According to r2SCAN+U, orthorhombic CrInO3 in Pnma, no. 62 has a total spin moment per formula unit of 0.00 μB.